Simulation summary

Within optB88-vdW, HfTe (Pnma) is found to have a conventional cell volume of 196.1 Å³, a number of formula units Z of 4 and a volume per atom of 24.51 Å³.
CaLaPd (I4mm) was studied in r2SCAN meta-GGA, where its cell volume (6 atoms) equals 178.9 Å³.
CaMgSe₂ (Cmcm) was studied in r2SCAN meta-GGA, where its cell volume (16 atoms) equals 407.7 Å³ and its volume per atom equals 25.48 Å³.
K2CaH4 (I4/mmm) was studied in DFT (PBEsol), where its volume of the unit cell (Z = 2) equals 266.9 Å³.
SrTiNiAs₂ (I4̄m2) was studied in DFT (PBEsol), where its conventional cell volume equals 195.4 Å³ and its number of atoms in the cell equals 10.
Within PET-OMAD-S+D3(BJ) (machine-learned potential), In3GaAl3P7 (R3m) is found to have a volume of the conventional unit cell (hexagonal axes) of 917.7 Å³ and a number of formula units Z of 3.
NbVO₅ (Pnma) was studied in r2SCAN meta-GGA, where its unit cell volume (28 atoms) equals 462.0 Å³.
Within DFT (PBE), CsCl-type IrAl is found to have a unit cell volume of 27.43 Å³ and a number of atoms in the cell of 2.
Ba₃Zn₃SbAs₂H₃ (R3) was studied in DFT (PBEsol), where its unit cell volume (hexagonal axes, Z = 3) equals 744.3 Å³.
Within DFT (PBEsol), Cd4MgZn3O8 (P1) is found to have a unit-cell volume (16 atoms) of 220.0 Å³.
3R-MoSSe was studied in DFT-LDA, where its unit cell volume (hexagonal axes) equals 162.9 Å³ and its number of atoms in the cell equals 9.
La₂FeAlO₆ (P4/mmm) was studied in MACE-MPA-0 (machine-learned potential), where its unit cell volume (10 atoms) equals 116.8 Å³.
Within DFT (PBEsol), Zr₄TaC₅ (I4/mmm) is found to have a unit cell volume of 246.9 Å³ and a number of atoms in the cell of 20.
Within HSE06 hybrid DFT, SnZrS₃ (Pnma) is found to have a volume of the unit cell of 506.2 Å³ and a number of formula units Z of 4.
CaPbSn₂O₆ (Pmm2) was studied in DFT (PBEsol), where its cell volume (10 atoms) equals 134.2 Å³ and its volume per atom equals 13.42 Å³.
PtGe (P2₁3) was studied in DFT (PBE), where its unit cell volume equals 134.5 Å³ and its number of formula units Z equals 4.
Fe₃Co₂Ni (P4/mmm) was studied in EAM (force field), where its unit-cell volume (6 atoms) equals 68.55 Å³ and its volume per atom equals 11.42 Å³.
Within r2SCAN meta-GGA, Ti8W2Os7Si2 (I4/mmm) is found to have a unit cell volume (Z = 2) of 554.0 Å³.
Within DFT (PBEsol), NbMo₂Si₆ (C222) is found to have a unit cell volume of 244.6 Å³, a number of formula units Z of 2 and a volume per atom of 13.59 Å³.
Mg₃Zn₄CdS₈ (Pm) was studied in DFT-LDA, where its cell volume V equals 327.8 Å³ and its number of formula units Z equals 1.
fct FePt was studied in r2SCAN meta-GGA, where its unit cell volume equals 27.82 Å³ and its number of formula units Z equals 1.
Within r2SCAN meta-GGA, Hf6Rh16Si7 (Fm-3m) is found to have a unit cell volume of 1696 Å³, a number of atoms in the cell of 116 and a volume per atom of 14.62 Å³.
In5AlP5Sb (Pmm2) was studied in MACE-MPA-0 (machine-learned potential), where its cell volume V (Z = 1) equals 322.7 Å³.
Fe₂Co₅ (C2/m) was studied in r2SCAN meta-GGA, where its unit cell volume equals 157.1 Å³ and its number of atoms in the cell equals 14.
Within r2SCAN+rVV10, Sn₆CO₂ (P3̄1m) is found to have a unit cell volume (9 atoms) of 179.4 Å³ and a volume per atom of 19.93 Å³.
Within r2SCAN+rVV10, CrMoO6 (C2) is found to have a unit cell volume of 236.3 Å³ and a number of atoms in the cell of 16.
AlB₃N₄ (Pmm2) was studied in r2SCAN+rVV10, where its unit-cell volume (Z = 1) equals 82.28 Å³ and its volume per atom equals 10.29 Å³.
Within r2SCAN+rVV10, Bi₃AlO₆ (Cmc2₁) is found to have a cell volume of 580.8 Å³ and a number of atoms in the cell of 40.
cotunnite-type CaH2 (Pnma) was studied in PET-OMat-S+D3(BJ) (machine-learned potential), where its conventional cell volume equals 136.1 Å³, its number of formula units Z equals 4 and its volume per atom equals 11.34 Å³.
ordered ScSe₀.₈S₀.₂ (R3̄m) was studied in r2SCAN meta-GGA, where its cell volume (hexagonal axes) equals 594.3 Å³, its number of atoms in the cell equals 30 and its volume per atom equals 19.81 Å³.
Within DFT (PBEsol), GeSb2SeTe3 (R3m) is found to have a unit cell volume (hexagonal axes) of 581.9 Å³ and a number of formula units Z of 3.
Within r2SCAN+rVV10, AgPaTe₃ (Cmcm) is found to have a unit cell volume (Z = 4) of 583.0 Å³ and a volume per atom of 29.15 Å³.